DFT results

r²SCAN+rVV10 predicts that the cesium ruthenium bromide Cs2RuBr6 (space group Fm-3m) has a Cs-site V_zz of -1.26 ×10²¹ V/m², a (V_xx − V_yy)/V_zz at the Cs site of 0.54, a Cs quadrupolar coupling magnitude of 0.104 MHz, a highest Cs NQR frequency of 0.022 MHz, a Ru-site V_zz of 20.6 ×10²¹ V/m² and a (V_xx − V_yy)/V_zz at the Ru site of 0.01.